HSE12 predicts that monoclinic MgCdVO4 (space group Cm) has an isotropic aggregate VS of 3.158 km/s and an elastic-constant Debye temperature TD of 459.1 K.
PBEsol gives orthorhombic ZnSiSbP (space group I2_12_12_1) an isotropic aggregate VS of 2.956 km/s and an elastic-constant Debye temperature TD of 345.9 K.
PET-OMAD-S (machine-learned potential) gives rhombohedral Zr3TeSe2 (space group R32) an isotropic aggregate VS of 3.075 km/s and an elastic-constant Debye temperature TD of 369.1 K.
Stillinger-Weber (force field) predicts that orthorhombic Cd4Hg2SeSTe4 (space group C222) has an isotropic aggregate VS of 1.797 km/s and an elastic-constant Debye temperature TD of 190.0 K.
MACE-MPA-0 (machine-learned potential) gives orthorhombic SrCo2GeP (space group Fmm2) (Fmm2 order) an isotropic aggregate VS of 2.419 km/s and an elastic-constant Debye temperature TD of 309.7 K.
LDA predicts that Zn2Hg2SSeTe2 (space group Fmm2) has an isotropic aggregate VS of 1.690 km/s and an elastic-constant Debye temperature TD of 189.3 K.
PET-OMAD-S (machine-learned potential) gives orthorhombic Hf2ZrTi3Nb3Ga3 (space group Cmm2) an isotropic aggregate VS of 1.728 km/s and an elastic-constant Debye temperature TD of 224.5 K.
PBEsol gives BaEu4Ca (space group P4/mmm) an isotropic aggregate VS of 1.302 km/s and an elastic-constant Debye temperature TD of 124.3 K.
PBEsol predicts that SbRuF6 (space group R-3) has an isotropic aggregate VS of 1.873 km/s and an elastic-constant Debye temperature TD of 247.1 K.
PET-OMat-S (machine-learned potential) gives monoclinic Y6Zn3SiGe2 (space group C2/m) an isotropic aggregate VS of 2.239 km/s and an elastic-constant Debye temperature TD of 264.9 K.